DFT results

Compound; Space group; Functional; Result
Li6MgSn2; Pnnm; r2SCAN; "cell volume V (18 atoms) 321.7 Å³; volume per atom 17.87 Å³"
lead tin zinc telluride PbSnZnTe₃; Imm2, No. 44; r2SCAN; cell volume (12 atoms) 363.9 Å³
LiPaUO6; Pbcn; r2SCAN; "cell volume 437.8 Å³; number of atoms in the cell 36"
intermetallic CaLaPt; Cmcm, No. 63; HSE06; "cell volume V (12 atoms) 380.5 Å³; volume per atom 31.71 Å³"
NaLaTc2O6; Pmn21; HSE06; conventional cell volume (Z = 2) 236.6 Å³
aluminum gallium selenide Al₂GaSe₃; C2/m, No. 12; rev-vdW-DF2; cell volume (24 atoms) 603.7 Å³
Zn4GeSi3N8; P-4; PET-OMAD-S (machine-learned potential); "cell volume (16 atoms) 167.9 Å³; volume per atom 10.50 Å³"
AuCu2Co; F-43m; SevenNet-l3i5 (machine-learned potential); "conventional cell volume 213.9 Å³; number of formula units Z 4"
intermetallic LaPtAl₄; Cmcm, No. 63; r2SCAN; "volume of the conventional unit cell 469.4 Å³; number of formula units Z 4"
AgIn₃As₂Se₂; P4̄m2, No. 115; rMS-RPBEl; unit-cell volume (Z = 1) 232.0 Å³
Au₂CdPbS₃Te; Cm, No. 8; r2SCAN; volume of the conventional unit cell (16 atoms) 434.9 Å³
bismuth oxide Bi₂O₃; R3̄c, No. 167; PBEsol; volume of the unit cell (hexagonal axes, Z = 6) 478.6 Å³
Sn₂Re₂SeTe₇; P3m1, No. 156; rVV10; unit cell volume (12 atoms) 347.4 Å³
copper gold chromium oxide CuAuCrO₅; R3̄, No. 148; r2SCAN+U; "volume of the conventional unit cell (hexagonal axes) 2426 Å³; number of atoms in the cell 144"
BeCN₂; P1̄, No. 2; r2SCAN; cell volume (Z = 18) 688.3 Å³
barium strontium iridium oxide BaSrIrO₄; I4mm, No. 107; MACE-MPA-0 (machine-learned potential); "unit cell volume (Z = 2) 211.5 Å³; volume per atom 15.11 Å³"
ordered Mg₀.₅Hg₀.₅S; Cm, No. 8; PBEsol; "unit cell volume 173.1 Å³; number of atoms in the cell 8; volume per atom 21.63 Å³"
sodium cadmium phosphide Na₄CdP₂; Pmn2₁, No. 31; r2SCAN+rVV10; unit cell volume (Z = 2) 340.3 Å³
RbLi2InBr6; R-3; r2SCAN+D3(BJ)-ATM; "volume of the unit cell (hexagonal axes) 967.5 Å³; number of atoms in the cell 30"
magnesium lanthanum titanium oxide MgLa₂TiO₆; P4/mmm, No. 123; PBEsol; unit cell volume (10 atoms) 118.0 Å³
intermetallic MgZn; P6₃/mmc, No. 194; PBEsol; "unit-cell volume 201.8 Å³; number of formula units Z 6"
B1 YSb; -; PBE; "volume of the conventional unit cell 238.4 Å³; number of atoms in the cell 8"
Bi2Ge2O7; Fd-3m; HSE06; "conventional cell volume 1042 Å³; number of atoms in the cell 88"
Al8BSi5; R-3m; PBEsol; unit-cell volume (hexagonal axes, 42 atoms) 823.0 Å³
SiO₂N; R3̄, No. 148; r2SCAN; unit cell volume (hexagonal axes, 144 atoms) 2364 Å³
La5Ag4Sn; P4/mmm; PBEsol; unit-cell volume (10 atoms) 269.3 Å³
SrAlB₃O₆F₂; P2₁/c, No. 14; r2SCAN; "unit cell volume 591.8 Å³; number of atoms in the cell 52"
lithium nickel hydride Li₂NiH₅; Imm2, No. 44; PBEsol; "volume of the unit cell 133.9 Å³; number of atoms in the cell 16; volume per atom 8.370 Å³"
zirconium niobium silicide Zr₂Nb₂Si₃; C2/m, No. 12; PBEsol; "cell volume (14 atoms) 246.5 Å³; volume per atom 17.61 Å³"
Zr3S4Te2; P-3m1; rVV10; "conventional cell volume 232.1 Å³; number of atoms in the cell 9"
MgInCl5; Immm; PBEsol; "volume of the conventional unit cell 373.1 Å³; number of formula units Z 2"
intermetallic Ti₂PdAu; Fm3̄m, No. 225; r2SCAN; unit cell volume (16 atoms) 262.0 Å³